Simulation summary

At the r2SCAN shifted to the HSE06 gap level, Ac2N2Se (C2/c) shows a refractive index n (λ → ∞) of 2.67, an optical dielectric constant of 7.15, a refractive index at a wavelength of 589 nm of 2.90, a long-wavelength Δn of 0.078, a Δn(589 nm) of 0.161 and a direct absorption edge (α = 1 μm⁻¹) of 1.78 eV.

According to r2SCAN, SrHf(PO4)2 (C2/m) has an elastic constant C11 of 91.6 GPa, an elastic constant C12 of 48.9 GPa, an elastic constant C13 of 28.4 GPa, an elastic constant C22 of 210 GPa, an elastic constant C23 of 59.5 GPa and an elastic constant C33 of 118 GPa.